First-principles data

We ran r2SCAN on Zr2TaIr (P42/mmc) and found that its conventional cell volume (Z = 2) is 149.3 Å³ and its volume per atom is 18.67 Å³.
When hexagonal cesium silver telluride Cs₃AgTe (P6₃/m) is calculated with WC, the unit cell volume is 444.8 Å³ and the number of atoms in the cell is 10.
We ran r2SCAN on La8AgGa2 (C2/m) and found that its unit cell volume is 690.0 Å³ and its number of atoms in the cell is 22.
When tetragonal tungsten antimonide W₅Sb₄ (I4/m) is calculated with r2SCAN, the cell volume V (18 atoms) is 359.1 Å³.
When orthorhombic Pb₂Sn₄BeCdTe₈ (Fmmm) is calculated with SOGGA, the volume of the conventional unit cell is 1855 Å³ and the number of formula units Z is 4.
We ran r2SCAN+U on Mn5Ti3Ge2O20 (P2/c) and found that its unit cell volume (60 atoms) is 568.8 Å³.
We ran GAM on tetragonal SnGeSi₄ (I4̄m2) and found that its cell volume is 276.2 Å³ and its number of formula units Z is 2.
When hexagonal MnNi₆Ge₄Si₂ (P6/mmm) is calculated with PBE, the cell volume (Z = 1) is 167.7 Å³.
When tetragonal ordered In₀.₇₅Ga₀.₂₅Te (I422) is calculated with LDA, the volume of the unit cell (16 atoms) is 466.4 Å³ and the volume per atom is 29.15 Å³.
When Sc2S3 (R-3c) is calculated with HSE06, the volume of the conventional unit cell (hexagonal axes, 30 atoms) is 633.2 Å³ and the volume per atom is 21.11 Å³.
When trigonal Pb₄SSeTe₂ (P3m1) is calculated with HSE06, the unit cell volume is 312.0 Å³ and the number of formula units Z is 1.
When orthorhombic barium gallium oxide BaGa₄O₇ (Pmn2₁) is calculated with r2SCAN, the volume of the conventional unit cell (Z = 2) is 343.1 Å³.
When CeFe2Si2 (I4/mmm) is calculated with r2SCAN, the unit cell volume is 164.5 Å³ and the number of atoms in the cell is 10.
We ran PBEsol on tetragonal Cs₂WOBr₅ (I4mm) and found that its cell volume V (18 atoms) is 580.0 Å³.
When orthorhombic thallium gold oxide TlAuO (Fmmm) is calculated with rev-vdW-DF2, the unit cell volume (Z = 8) is 523.4 Å³.
We ran CHGNet 0.3.0 (machine-learned potential) on monoclinic Ni-Fe compound NiFe (C2/m) and found that its volume of the unit cell (8 atoms) is 89.58 Å³.